First-principles data

formula; space group; functional; remark; result
Br5Na2Rb3; I4/mmm, tetragonal; RPBE; -; unit cell volume (20 atoms) 816.6 Å³
rutile O2V; P42/mnm, tetragonal; PBEsol; -; "volume of the unit cell 57.66 Å³; number of atoms in the cell 6"
Co2GeSi; P21, monoclinic; r2SCAN; -; "cell volume V 90.00 Å³; number of formula units Z 2"
Fe8O18Ti3; P3, trigonal; r2SCAN+U; -; volume of the unit cell (Z = 1) 303.6 Å³
BaCaNb2O6; Pmm2; MACE-MPA-0 (machine-learned potential); -; "unit cell volume 137.7 Å³; number of formula units Z 1"
AlSr3; P4/mmm, tetragonal; LDA; -; "unit cell volume 149.6 Å³; number of formula units Z 1"
NbTe2; Pa-3, cubic; PBE+D3(BJ); -; "unit cell volume 314.7 Å³; number of atoms in the cell 12"
Hg5Mg2STe6; Cm, monoclinic; PBEsol; doubtful: two programs disagree under PBEsol; volume of the conventional unit cell (28 atoms) 915.5 Å³
Cr4SiB4; Immm; r2SCAN; -; "unit cell volume 154.1 Å³; number of atoms in the cell 18"
BLaLiPd6; P4/nmm, tetragonal; r2SCAN; -; unit cell volume (18 atoms) 281.5 Å³
O5SiTe; Pnma, orthorhombic; r2SCAN+rVV10; -; "unit cell volume (Z = 4) 336.0 Å³; volume per atom 12.00 Å³"
NY; P63/mmc, hexagonal; r2SCAN; -; "cell volume (Z = 2) 68.59 Å³; volume per atom 17.15 Å³"
CrLaO3; Pnma, orthorhombic; r2SCAN+U; -; unit cell volume (Z = 4) 236.0 Å³
Ti3TeO5; P31m; r2SCAN+D3(BJ); -; "cell volume V (Z = 1) 148.3 Å³; volume per atom 16.48 Å³"
Cd2SeS; P3m1; PET-OMAD-S+D3(BJ) (machine-learned potential); -; unit cell volume (4 atoms) 102.4 Å³
AlAs2Ga; P3m1, trigonal; PBEsol+D3(BJ); -; "cell volume V 89.46 Å³; number of formula units Z 1"